crystal  symmetry  functional  result
orthorhombic FePtNi$_{2}$  Pmmm  PET-OMat-S (machine-learned potential)  unit cell volume 49.59 Å³; number of atoms in the cell 4
Mn2PtSb6  P-31m  DFT (r2SCAN)  unit cell volume (9 atoms) 217.3 Å³
monoclinic TiTa$_{2}$Se$_{4}$  C2/m  PET-OMat-S (machine-learned potential)  unit cell volume 276.8 Å³; number of formula units Z 2; volume per atom 19.77 Å³
hexagonal CsNdS$_{2}$  P6$_{3}$/mmc  DFT (r2SCAN)  unit cell volume 249.6 Å³; number of formula units Z 2